Crystal  Symmetry  Functional  Frequency of the strongest Raman line [cm⁻¹]  Scattering efficiency of the strongest Raman line above 50 cm⁻¹ [10⁻⁹ per cm and steradian]  Scattering efficiency of all the Raman lines above 50 cm⁻¹, longitudinal ones aside [10⁻⁹ per cm and steradian]  Share of the strongest Raman line in the area of all above 50 cm⁻¹, longitudinal ones aside [%]  Highest vibration at Γ, without the longitudinal shift [cm⁻¹]
cesium potassium palladium selenide (CsKPdSe₂)  Pmmn  r2SCAN+rVV10  197  689.0  1626.6  42  232